DFT results

hexagonal YBeC (yttrium beryllium carbide) [No. 194] by DFT (r2SCAN) → density 4.97 g/cm³, energy above competing phases 41 meV/atom, cohesive energy 5.50 eV/atom, states at Fermi level 0.37 per eV per atom
rhombohedral Zn-In compound Zn3In2 [No. 166] by DFT (PBEsol) → density 7.082 g/cm³, mean distance to the nearest neighbour 2.674 Å, lattice constant a 4.185 Å, lattice constant c 19.74 Å, mean distance from the Zn site to its first shell of neighbours 2.905 Å
2H-LiTaS2 by DFT (r2SCAN) → density 6.67 g/cm³, energy above competing phases -48 meV/atom, cohesive energy 5.31 eV/atom
orthorhombic LiNiO2 (lithium nickel oxide) [No. 33] by r2SCAN+U → density 3.83 g/cm³, energy above competing phases 167 meV/atom [lab value: LiNiO2 (rhombohedral CsCl2I type, R-3m): density 4.81 g/cm³]
orthorhombic SrBeNBr [No. 64] by DFT (r2SCAN) → density 4.25 g/cm³, energy above competing phases -1 meV/atom, cohesive energy 4.60 eV/atom
cubic Pr2WN4 (praseodymium tungsten nitride) [No. 227] by DFT (r2SCAN) → density 7.72 g/cm³, energy above competing phases 361 meV/atom
rhombohedral Li-In compound Li3In2 [No. 166] by DFT (r2SCAN) → density 4.39 g/cm³, energy above competing phases -8 meV/atom, cohesive energy 2.28 eV/atom, states at Fermi level 0.20 per eV per atom
rhombohedral BaAl2O(BO3)2 [No. 155] by DFT (r2SCAN) → density 3.02 g/cm³, energy above competing phases 16 meV/atom, cohesive energy 6.52 eV/atom
triclinic Li2UF8 (lithium uranium fluoride) [No. 2], ISPIN = 1 by r2SCAN+rVV10 → density 5.02 g/cm³, cohesive energy 4.86 eV/atom
hexagonal KClO4 [No. 180] by DFT (PBE) → density 1.81 g/cm³, energy above competing phases 39 meV/atom, cohesive energy 3.09 eV/atom [lab value: KClO4 (Pnma): density 2520 kg/m³, or 2.52 g/cm³ (298 K)]
monoclinic Na3Mn2AuO6 (sodium manganese gold oxide) [No. 12] by r2SCAN+U+rVV10 → density 5.65 g/cm³, energy above competing phases 74 meV/atom
tetragonal Pd-Au compound Pd8Au [No. 139] by DFT (PBE) → density 12.40 g/cm³, energy above competing phases 2 meV/atom, cohesive energy 3.66 eV/atom, states at Fermi level 2.18 per eV per atom
monoclinic La2NiGaO6 (lanthanum nickel gallium oxide) [No. 14] by r2SCAN+U → density 7.14 g/cm³, energy above competing phases 27 meV/atom
hexagonal WMoS4 (tungsten molybdenum sulfide) [No. 187] by PBE+D3(BJ) → density 6.509 g/cm³, mean distance to the nearest neighbour 2.403 Å, lattice constant a 3.151 Å, lattice constant c 12.10 Å, mean distance from the Mo site to its 6 nearest neighbours 2.399 Å
rhombohedral LuAlO3 (lutetium aluminum oxide) [No. 161] by DFT (r2SCAN) → density 8.30 g/cm³, energy above competing phases 60 meV/atom, cohesive energy 6.85 eV/atom [lab value: LuAlO3 (perovskite, Pnma): density 8.3 g/cm³ (single crystal, Ce-activated)]
rhombohedral CaThP2 (calcium thorium phosphide) [No. 166] by r2SCAN+rVV10 → density 5.45 g/cm³, energy above competing phases -39 meV/atom, cohesive energy 5.54 eV/atom
orthorhombic Cs2NiP2 (cesium nickel phosphide) [No. 63] by DFT (r2SCAN) → density 4.26 g/cm³, energy above competing phases -44 meV/atom, cohesive energy 3.15 eV/atom
trigonal Cu-Au-Sn compound CuAuSn2 [No. 164] by DFT (r2SCAN) → density 10.00 g/cm³, energy above competing phases -14 meV/atom, cohesive energy 3.54 eV/atom, states at Fermi level 0.32 per eV per atom
tetragonal KIr2Si2 (potassium iridium silicide) [No. 139] by DFT (r2SCAN) → density 8.60 g/cm³, cohesive energy 5.44 eV/atom, states at Fermi level 0.40 per eV per atom
tetragonal Mn2Zn4As2Te3 [No. 119] by r2SCAN+rVV10 → density 5.62 g/cm³, energy above competing phases 27 meV/atom, cohesive energy 2.91 eV/atom
Hf2MnIr [P4/mmm] by DFT (r2SCAN) → density 15.31 g/cm³, cohesive energy 6.36 eV/atom, states at Fermi level 0.22 per eV per atom
tetragonal CaPbTeO6 [No. 102] by r2SCAN+rVV10 → density 6.58 g/cm³, energy above competing phases 43 meV/atom, cohesive energy 4.42 eV/atom
cubic MgH2 (magnesium hydride) [No. 227] by DFT (r2SCAN) → density 1.71 g/cm³, energy above competing phases 1011 meV/atom, cohesive energy 1.38 eV/atom [lab value: MgH2 (P42/mnm): density 1.45 g/cm³, cohesive energy 658.3 kJ/mol (298 K)]
CaTiN2 [P4/nmm] by DFT (PBE) → density 3.53 g/cm³, energy above competing phases -96 meV/atom, cohesive energy 5.83 eV/atom